Simulation summary

Q: What does r²SCAN+rVV10 give for Ce4GePo3 in I4/mmm?
A: The local magnetic moment on Ge is -0.04 μB.

Q: What does r2SCAN meta-GGA give for Fe5Sn in Cmmm?
A: The local magnetic moment on Sn is -0.08 μB.

Task: estimate the r2SCAN meta-GGA result for FePt2O6 in P-31m.
Answer: local magnetic moment on Pt 0.14 μB

Task: estimate the r2SCAN meta-GGA result for VCoRhPt in Pmmm.
Answer: local magnetic moment on V -1.42 μB, local magnetic moment on Co 1.90 μB, local magnetic moment on Rh 0.46 μB and local magnetic moment on Pt 0.13 μB